Fe4As4SbP3 in Cm
functional: PBEsol
unit cell volume: 344.0 Å³
number of atoms in the cell: 24

Pb2HfTiO6 in P4/mmm
functional: MACE-MPA-0 (machine-learned potential)
volume of the conventional unit cell: 134.7 Å³
number of atoms in the cell: 10
volume per atom: 13.47 Å³